Ti4CrAlN2 (P-6m2) by r2SCAN meta-GGA (remark: another spin order may be lower) -> magnetic moment per formula unit 3.10 μB
SiH4F2·H2O (P21) by r2SCAN+D4 -> magnetic moment per formula unit 0.00 μB
CaNd2Pd2 (P4/mbm) by r2SCAN meta-GGA (remark: 4f moments left out) -> magnetic moment per formula unit 0.00 μB
Cu5Co7 (P3m1) by r2SCAN meta-GGA (remark: another spin order may be lower) -> magnetic moment per formula unit 12.12 μB
AgICl5 (P-1) by r2SCAN+rVV10 -> magnetic moment per formula unit 0.00 μB
WMo3N6 (P-31m) by r2SCAN meta-GGA -> magnetic moment per formula unit 0.00 μB
LaZr2Os5Ir (I4mm) by r2SCAN meta-GGA (remark: the magnetic order is undecided) -> magnetic moment per formula unit 0.61 μB
perovskite NaMoO3 by DFT (PBE) -> magnetic moment per formula unit 0.00 μB
TaSeS (R3m) by r2SCAN meta-GGA -> magnetic moment per formula unit 0.00 μB
FeScO3 (R3m) by HSE06 hybrid DFT -> magnetic moment per formula unit 0.00 μB
Ti3TaO2 (Cmcm) by r2SCAN meta-GGA -> magnetic moment per formula unit 0.00 μB
NdSeS (Immm) by r2SCAN+rVV10 (remark: 4f moments left out) -> magnetic moment per formula unit 0.00 μB